Calculated properties

According to r²SCAN+rVV10, the Mössbauer signal from 119Sn nuclei in BaCu2S3SeSn (P1) has a Sn Mössbauer isomer shift with respect to CaSnO3 or SnO2 of 1.57 mm/s, a Sn quadrupole splitting of -0.30 mm/s, an electric field gradient Vzz at Sn of 3.52 ×10²¹ V/m² and a quadrupole asymmetry parameter for tin of 0.41.